DFT results

r2SCAN with spin–orbit coupling run on TaPtAl [F-43m] (remark: The undoped crystal's own electrons and holes change the coefficient by 10 μV/K or more up to 10¹⁸ per cm³ at 600 K and up to 10¹⁹ at 900 K, and the second set's often at heavier doping and lower temperature too. Those values hang on the gap, and on giving electrons and holes the same relaxation time. HSE06 gives these bands a gap of 1.12 eV) finished: σ/τ at zero doping and T = 600 K = 0.014 ×10¹⁸ per Ω m s, σ/τ at zero doping and T = 900 K = 0.24 ×10¹⁸ per Ω m s
r2SCAN with spin–orbit coupling run on Mo3WSe4S4 [#156] (remark: The undoped crystal's own electrons and holes change the coefficient by 10 μV/K or more up to 10¹⁸ per cm³ at 600 K and up to 10¹⁹ at 900 K, and the second set's often at heavier doping and lower temperature too. Those values hang on the gap, and on giving electrons and holes the same relaxation time. r2SCAN usually makes a gap too narrow. HSE06 gives these bands a gap of 0.90 eV) finished: σ/τ at zero doping and T = 300 K = 1.8e-05 ×10¹⁸ per Ω m s, σ/τ at zero doping and T = 600 K = 0.014 ×10¹⁸ per Ω m s, σ/τ at zero doping and T = 900 K = 0.16 ×10¹⁸ per Ω m s